| compound | symmetry | method | result |
|---|---|---|---|
| Hf₆Al₆N | Fd3̄m, no. 227 | r²SCAN | E above hull 10 meV atom⁻¹; crystal binding energy relative to isolated atoms 5.67 eV atom⁻¹; N(EF) 0.46 per eV per atom; bare Sommerfeld coefficient 14.0 mJ/(mol K²); density 9.30 g/cm3; DFT+SOC formation energy -0.707 eV atom⁻¹ |
| FeAsSe | P2₁/c, no. 14 | r²SCAN | heat capacity Cv at 50 K 9.3 J/(mol K); heat capacity Cv at 100 K 34.5 J/(mol K); heat capacity Cv at 200 K 59.7 J/(mol K); heat capacity Cv at 298 K 67.2 J/(mol K); heat capacity Cv at 600 K 72.9 J/(mol K); heat capacity Cv at 1000 K 74.1 J/(mol K) |
| Y₆Ru₈BiSb | P2/m, no. 10 | PBEsol+DMFT | linear specific heat coefficient γ 22.03 mJ/(mol K²) |
| NiHf₂S₄ | Fd3̄m, no. 227 | r²SCAN | E above hull 72 meV atom⁻¹; crystal binding energy relative to isolated atoms 5.64 eV atom⁻¹; N(EF) 0.21 per eV per atom; bare Sommerfeld coefficient 3.36 mJ/(mol K²); density 6.79 g/cm3; DFT+SOC formation energy -1.472 eV atom⁻¹ |